DFT results

Compound; Symmetry; Method; Remark; Result
NaPdPtSb; P3m1; PET-MAD-S 1.6 (machine-learned potential); -; volume of the conventional unit cell (Z = 1) 82.36 Å³
Li2Cu2CrTe4; C2/m; GGA-PBEsol; -; volume of the conventional unit cell (Z = 2) 379.5 Å³
ordered ReS0.5Te1.5; P3m1; optB88-vdW; -; "volume of the conventional unit cell (6 atoms) 146.8 Å³; volume per atom 24.47 Å³"
CoZr2; I4/mcm; MACE-MPA-0 (machine-learned potential); -; volume of the conventional unit cell (Z = 4) 221.6 Å³
Cu2GaS4Sc; I-42m; DFT-LDA; -; volume of the conventional unit cell (Z = 2) 300.9 Å³
AgCu6Ge; P-6m2; r2SCAN+rVV10; -; volume of the conventional unit cell (8 atoms) 100.3 Å³
La2Pt3Sn4Zn; P-4m2; r2SCAN meta-GGA; -; volume of the conventional unit cell (Z = 1) 227.8 Å³
CGe5Si2; P3m1; PET-OMAD-S (machine-learned potential); -; volume of the conventional unit cell (8 atoms) 152.9 Å³
ordered Si0.5Ge0.5; P-3m1; GFN1-xTB (tight binding); -; "volume of the conventional unit cell 92.17 Å³; number of atoms in the cell 4"
AuPdSb2; P-3m1; r2SCAN meta-GGA; -; volume of the conventional unit cell (4 atoms) 89.24 Å³
La3FeAu; C2/m; r2SCAN meta-GGA; -; "volume of the conventional unit cell 577.4 Å³; number of formula units Z 4"
AuInSn; R3m; SevenNet-0 (machine-learned potential); -; volume of the conventional unit cell (hexagonal axes, Z = 3) 224.9 Å³
Ce2CoSb4; P-4m2; r2SCAN+rVV10; -; "volume of the conventional unit cell 183.3 Å³; number of atoms in the cell 7"
AlCaSi; Imma; GGA-PBEsol; -; volume of the conventional unit cell (12 atoms) 227.5 Å³
Ac2IrK2O7; R-3c; r2SCAN meta-GGA; -; "volume of the conventional unit cell (hexagonal axes, 72 atoms) 1141 Å³; volume per atom 15.85 Å³"
NbNi3; Pmmn; r2SCAN+D3; -; volume of the conventional unit cell (8 atoms) 94.88 Å³
Ga2InN2Sb; P3m1; PBE+D3; -; "volume of the conventional unit cell 104.8 Å³; number of formula units Z 1"
Mo4Ta2Ti; C2/m; r2SCAN meta-GGA; -; "volume of the conventional unit cell 229.3 Å³; number of formula units Z 2; volume per atom 16.38 Å³"
NPtScTi2; I4/mcm; DFT-LDA; -; "volume of the conventional unit cell 275.4 Å³; number of atoms in the cell 20; volume per atom 13.77 Å³"
Pt3Rh13; Amm2; r2SCAN meta-GGA; -; volume of the conventional unit cell (Z = 2) 448.3 Å³
AlBGa2P4; Pm; RPBE; -; volume of the conventional unit cell (Z = 1) 151.9 Å³
BLaPd3; Pm-3m; LDA+U; -; "volume of the conventional unit cell 80.08 Å³; number of atoms in the cell 5"
CIn2Pt10S; Pmmm; PET-MAD-S 1.6 (machine-learned potential); doubtful: it relaxed to a cell whose proportions differ from the given one's by over 8%; volume of the conventional unit cell (Z = 1) 215.1 Å³
Cu5Al4; I4/mmm; r2SCAN meta-GGA; -; volume of the conventional unit cell (Z = 2) 231.7 Å³